Computed values

Formula, Space group, Functional, Result, experiment
C₂₀H₂₈CuN₁₀O₈, "P1̄, triclinic", r2SCAN+rVV10, C11 23.7 GPa; C12 14.8 GPa; C13 9.5 GPa; C22 24.2 GPa; C23 12.9 GPa; C33 36.5 GPa, -
VW2Mo5, I4/mmm, r2SCAN meta-GGA, imaginary part of the interband dielectric function at 3 eV 23; imaginary part of the interband dielectric function at 5 eV 22, -
Bi(SH)S, "Pnma, orthorhombic", r2SCAN+rVV10, energy above the convex hull 0.0 meV/atom; energy of cohesion 3.12 eV per atom; ρ_calc 5.42 g cm⁻³; formation energy with SOC -0.283 eV per atom, -
PrCrGe3, P63/mmc, r2SCAN meta-GGA, (ρλ)_max (worst transport axis) 104 ×10⁻¹⁶ Ω m², -
Sc₄In₂O, "I4/mmm, tetragonal", r2SCAN meta-GGA, number of electrons in occupied 2p states per O atom 4.9; centre of gravity of the occupied O 2p states with respect to the Fermi energy -6.79 eV, -
Ni3GeSi5, P3m1, r2SCAN meta-GGA, "median-to-maximum ratio of the plasma frequencies along the three principal axes 1; integrated solar absorptance A_sol of an optically flat surface 45 %; T_vis (daylight, 10 nm thick film) 24 %; localised surface plasmon Q factor (−ε_1/ε_2) for 555 nm light 0.00; reflectance R at λ = 555 nm 47 %; polarised reflectance contrast ΔR at 555 nm 0 points", -
4H-SiC, "P6₃mc, hexagonal", Boltzmann equation in r2SCAN, "coherence fraction κ_C/(κ_P + κ_C) at 300 K from r2SCAN BTE calculations 0.08 %; highest-to-lowest directional ratio of lattice thermal conductivity κ_l at 300 K obtained by solving the BTE with r2SCAN force constants 1.26; lowest principal lattice thermal conductivity at 300 K from the phonon Boltzmann equation with r2SCAN force constants 341.51 W m⁻¹ K⁻¹; r2SCAN Boltzmann-equation mean phonon linewidth relative to frequency at 300 K 0.13 %; average κ_L at 300 K (BTE, r2SCAN) 400.10 W m⁻¹ K⁻¹; direction-averaged κ_L (r2SCAN, 300 K, 20 nm grains) 31.5 W m⁻¹ K⁻¹", "thermal conductivity = 4.9 W/(cm K) (4H, very high purity, lightly n-type)"
Zr2Pd3Al, P63/mmc, r2SCAN meta-GGA, m(Zr) 0.39 μ_B; m(Pd) 0.03 μ_B, -